Computed values

crystal; space group; theory; result
Ti2Pt9Al; P4/mmm; r2SCAN; "partial DOS of Ti 3d states at E_F per eV and Ti atom 0.13; partial DOS of Pt 5d states at E_F per eV and Pt atom 0.41; partial DOS of Al 3p states at E_F per eV and Al atom 0.065"
In₄PdCa₅; No. 123; r2SCAN; "partial DOS of Ca 3d states at E_F per eV and Ca atom 0.34; partial DOS of Pd 4d states at E_F per eV and Pd atom 0.11; partial DOS of In 5s states at E_F per eV and In atom 0.051; partial DOS of In 5p states at E_F per eV and In atom 0.49"
Sc2V4Si3C3; C2/c; r2SCAN; "partial DOS of Sc 3d states at E_F per eV and Sc atom 0.48; partial DOS of V 3d states at E_F per eV and V atom 1.30; partial DOS of Si 3p states at E_F per eV and Si atom 0.14; partial DOS of C 2p states at E_F per eV and C atom 0.079"
Al₁₀Mn₂Hf; No. 63; r2SCAN; "partial DOS of Hf 5d states at E_F per eV and Hf atom 0.94; partial DOS of Mn 3d states at E_F per eV and Mn atom 1.11; partial DOS of Al 3p states at E_F per eV and Al atom 0.21"
Ti₅ZrC₃; No. 12; r2SCAN; "partial DOS of Zr 4d states at E_F per eV and Zr atom 0.58; partial DOS of Ti 3d states at E_F per eV and Ti atom 0.86; partial DOS of C 2p states at E_F per eV and C atom 0.056"
GaMn₈V₃; No. 156; r2SCAN; "partial DOS of V 3d states at E_F per eV and V atom 0.90; partial DOS of Mn 3d states at E_F per eV and Mn atom 0.60; partial DOS of Ga 4s states at E_F per eV and Ga atom 0.034; partial DOS of Ga 4p states at E_F per eV and Ga atom 0.15"
ZrPd2Zn3; P6/mmm; r2SCAN; "partial DOS of Zr 4d states at E_F per eV and Zr atom 1.78; partial DOS of Pd 4d states at E_F per eV and Pd atom 0.21; partial DOS of Zn 3d states at E_F per eV and Zn atom 0.013"
Ga₃Ir₂Ba; No. 63; r2SCAN; "partial DOS of Ba 5d states at E_F per eV and Ba atom 0.42; partial DOS of Ir 5d states at E_F per eV and Ir atom 0.45; partial DOS of Ga 4s states at E_F per eV and Ga atom 0.028; partial DOS of Ga 4p states at E_F per eV and Ga atom 0.25"
AgZr₂HfN; No. 123; r2SCAN; "partial DOS of Hf 5d states at E_F per eV and Hf atom 0.63; partial DOS of Zr 4d states at E_F per eV and Zr atom 0.70; partial DOS of Ag 4d states at E_F per eV and Ag atom 0.10; partial DOS of N 2p states at E_F per eV and N atom 0.045"
Al₄PtFe₃; No. 47; r2SCAN; "partial DOS of Fe 3d states at E_F per eV and Fe atom 0.39; partial DOS of Pt 5d states at E_F per eV and Pt atom 0.14; partial DOS of Al 3p states at E_F per eV and Al atom 0.11"
SrPd5As2; Immm; r2SCAN; "partial DOS of Sr 4d states at E_F per eV and Sr atom 0.38; partial DOS of Pd 4d states at E_F per eV and Pd atom 0.56; partial DOS of As 4s states at E_F per eV and As atom 0.029; partial DOS of As 4p states at E_F per eV and As atom 0.79"
Ga₂La₈Si; No. 12; r2SCAN; "partial DOS of La 5d states at E_F per eV and La atom 0.95; partial DOS of La 4f states at E_F per eV and La atom 0.10; partial DOS of Ga 4s states at E_F per eV and Ga atom 0.021; partial DOS of Ga 4p states at E_F per eV and Ga atom 0.26; partial DOS of Si 3p states at E_F per eV and Si atom 0.23"